First-principles data

| crystal | method | vertical distance across the interface [angstrom] |
|---|---|---|
| monoclinic tungsten trioxide-type WO<sub>3</sub>(−101)/Ni(111) interface | r2SCAN+rVV10 | 1.33 |
| antifluorite-type Li<sub>2</sub>O(111)/Ag(001) interface | r2SCAN+rVV10 | 2.31 |
| Ag(111) on WO3(001) (monoclinic tungsten trioxide structure) | r2SCAN+rVV10 | 1.90 |
| rutile-type SnO<sub>2</sub>(110)/Os(0001) interface | r2SCAN+rVV10 | 1.77 |